Simulation summary

| Crystal | Space group | System | lab value | Method | Remark | Result |
|---|---|---|---|---|---|---|
| 4H-SiC–a-Sc0.5Si0.5O1.5N0.17 interface | - | - | - | r2SCAN with hybrid band edges | a learned potential made the glass; this method failed a lab check: barrier for electrons | conduction band offset (CBO, Sc0.5Si0.5O1.5N0.17 relative to 4H-SiC) 1.495 eV |
| tetragonal La2Ir3InGa4 | No. 115 | - | - | r2SCAN meta-GGA | metallic, and in good metals electrons carry most of the heat | ratio of bulk modulus to shear modulus 5.00; longitudinal sound velocity v_L 3.86 km s⁻¹; transverse wave speed c_T 1.53 km s⁻¹; Debye-averaged speed of sound 1.74 km s⁻¹; θ_Debye 191 K; lower limit of lattice thermal conductivity 0.53 W m-1 K-1 |
| monoclinic NiPt3Si4 (10-1) | No. 11 | PtSi termination above Pt | - | r2SCAN meta-GGA | - | scalar surface stress ½ Tr f (positive if tensile) 2.9 N/m |
| rhombohedral Mn2Fe3V(PO4)6 | No. 146 | - | - | r2SCAN+U | - | μ_0M_s 0.13 T |
| rhombohedral Sr2LaBiO6 | No. 148 | - | - | r2SCAN meta-GGA | - | Sr-site V_zz 7.55 ×10²¹ V/m²; η of the EFG at Sr 0.00; size of the Sr NMR quadrupolar coupling C_Q 55.7 MHz; highest nuclear quadrupole resonance frequency of strontium 9.28 MHz; La-site V_zz 11.4 ×10²¹ V/m²; η of the EFG at La 0.00 |
| orthorhombic SiSe2 | - | - | SiSe2 (phase not stated): band gap = 2.4 eV | HSE06 hybrid DFT | - | calculated energy band gap 2.4 eV |
| rhombohedral Sr3ZnPtO6 | No. 167 | - | - | r2SCAN meta-GGA | - | Frohlich coupling strength for holes 3.83; binding energy E_pol of a hole polaron 199 meV; m* (hole polaron) 5.1 m0; mean LO phonon frequency ω_LO 49 meV |
| monoclinic Tl3Ce2NpS6 | No. 12 | - | - | r2SCAN+rVV10 | - | separation of the two highest valence bands in the VBM spin channel 0.00 eV; splitting between the highest spin-up and highest spin-down valence states 1.23 eV |
| tetragonal MoO2(100) deposited on Ta2O5(100), fit 2 | - | - | - | r2SCAN+rVV10 | - | minimum atom–atom distance between film and substrate 2.04 Å; interface dipole potential step ΔV 0.226 eV |
| monoclinic Zr4CSe5 | No. 12 | - | - | r2SCAN meta-GGA | - | hyperbolic spectral bandwidth Δ(ħω) 0.24 eV; absorptive part ε_2 of the interband dielectric function averaged from 800 to 2500 nm 5.4 |
| tetragonal LaIrIn4Ga | No. 123 | 193Ir Mössbauer effect | - | r2SCAN meta-GGA | - | δ(Ir) relative to metallic Ir -0.57 mm/s |
| orthorhombic ScTaO4 | No. 30 | oxygen vacancy, 4c site (0.19, 0.21, 0.29), most favorable growth conditions for this defect | - | r2SCAN with HSE06 band edges | further charges may be stable | defect formation energy at mid-gap -0.33 eV |
| sapphire (Al2O3) | - | zirconium-for-aluminum substitution neighboring a chlorine-for-oxygen substitution | - | PBE0 | Cl_O–Zr_Al(-1) has rearranged away from the named sites; the host may rearrange around Cl_O–Zr_Al(-1); Cl_O–Zr_Al(-2) has rearranged away from the named sites; the host may rearrange around Cl_O–Zr_Al(-2) | (−1/−2) CTL above the VBM 8.39 eV |
| 2H-WTe2 | No. 194 | - | - | r2SCAN+rVV10 | - | slope of ω(P) for the highest-energy phonon 2.1 cm-1/GPa; mode Grüneisen parameter γ(ω_max) 0.28; smallest Gruneisen parameter of phonon modes at 50 cm-1 and above 0.17; bulk modulus (K) 34 GPa |
| MgTiRh2 | Fm-3m | - | - | r2SCAN meta-GGA | - | Ti 3d partial density of states at the Fermi level per eV per Ti atom 0.22; Rh 4d partial density of states at the Fermi level per eV per Rh atom 0.091 |
| KCu2TeCl8 | P-1 | - | - | HSE06 hybrid DFT | - | magnitude of the largest Cu magnetic moment within atomic spheres 0.35 μB |
| tetragonal Cs2AsCl5 | No. 107 | - | - | TASK | doubtful | electron band mass 2.85 m0 |
| CaGaF6 | Fm-3m | - | - | r2SCAN meta-GGA | - | log-log slope of magnetic moment versus volume 0.01; bulk modulus under hydrostatic loading 60.1 GPa |
| hexagonal Nb4InGeC2 | No. 187 | - | - | r2SCAN meta-GGA | - | Ge 4s electron count per atom (filled states) 1.3; barycentre of the filled part of the Ge 4s band referenced to the Fermi energy -9.06 eV; Ge 4p electron count per atom (filled states) 2.8; barycentre of the filled part of the Ge 4p band referenced to the Fermi energy -3.26 eV; C 2p electron count per atom (filled states) 3.1; barycentre of the filled part of the C 2p band referenced to the Fermi energy -4.71 eV |
| coesite (SiO2) | - | T/K = 600 | - | r2SCAN meta-GGA | - | wavenumber below which vibrational modes carry 50% of the heat current 92 cm-1; wavenumber below which vibrational modes carry 90% of the heat current 489 cm-1 |
| trigonal GaAlSe3 (10-10) | No. 159 | - | - | r2SCAN+rVV10 | - | surface ionization potential 5.8 eV |
| CaO2(001) deposited on AlN(11-20) | - | - | - | r2SCAN+rVV10 | - | work of interfacial separation 1.14 J/m2; minimum atom–atom distance between film and substrate 1.55 Å; interface dipole potential step ΔV -1.20 eV |
| monoclinic C14H10ClP | No. 4 | - | - | r2SCAN+rVV10 | - | E above hull 185 meV/atom; cohesion energy 5.24 eV atom⁻¹; calculated density 1.50 g/cm³ |
| Sc2Zr3Co2 | C2/m | at 1.5 GPa | - | HSE06 hybrid DFT | - | V/N 19 Å^3/atom |
| orthorhombic MgPdPt2O6 | No. 65 | interstitial hydrogen atom, equilibrated with the crystal's decomposition phases | - | r2SCAN with HSE06 band edges | further charges may be stable | E_f(q = +1, E_F = E_VBM) 0.47 eV |
| tetragonal Y2Cu3Sn6 | No. 107 | - | - | r2SCAN meta-GGA | - | Y 4d electron count per atom (filled states) 2.2; barycentre of the filled part of the Y 4d band referenced to the Fermi energy -2.42 eV; Cu 3d electron count per atom (filled states) 9.7; barycentre of the filled part of the Cu 3d band referenced to the Fermi energy -3.56 eV; Sn 5s electron count per atom (filled states) 1.4; barycentre of the filled part of the Sn 5s band referenced to the Fermi energy -7.59 eV |
| monoclinic Ga7BN8 | No. 8 | antisite boron on the nitrogen sublattice, Wyckoff 4b, (x, y, z) = (0.08, 0.28, 0.53) | - | r2SCAN with HSE06 band edges | further charges may be stable | zero-phonon line for hole capture in charge state -1 1.70 eV; reorganisation energy λ for hole capture by a centre of charge -1 0.43 eV; average phonon energy for hole capture in charge state -1 63 meV; lower limit on the Huang–Rhys factor for hole capture by a center of charge -1 6.9; classical barrier height E_b for nonradiative h⁺ capture at q = -1 0.93 eV; E_em (radiative h⁺ capture, initial charge -1) 1.27 eV |
| NaLiZn2Br6 | C2/c | - | - | HSE06 hybrid DFT | - | calculated E_g^dir 4.47 eV; calculated E_gap with SO coupling 4.39 eV |
| tetragonal Zr3Pd4As4 | No. 121 | constrained to the Zr3Pd4Sb4 lattice | - | DFT (PBEsol) | without LO-TO splitting | ω_max(Γ) 192 cm-1 |
| tetragonal ordered Mg0.25Cd0.25Zn0.5S | No. 111 | ε_biax = -1% in the (001) plane | - | r2SCAN meta-GGA | - | lowest Γ-point phonon frequency excluding acoustic modes (imaginary reported as negative) 69.91 cm-1 |
| monoclinic C6H2F4 | No. 15 | - | - | r2SCAN+rVV10 | - | electron band mass 2.60 m0 |
| YMgInS4 | Imma | - | - | r2SCAN+SOC | The undoped crystal's own electrons and holes change the coefficient by 10 μV/K or more up to 10¹⁸ per cm³ at 900 K, and the second set's often at heavier doping and lower temperature too. Those values hang on the gap, and on giving electrons and holes the same relaxation time. r2SCAN usually makes a gap too narrow. HSE06 gives these bands a gap of 1.69 eV | intrinsic thermopower at 600 K -701 uV/K; intrinsic thermopower at 900 K -466 uV/K |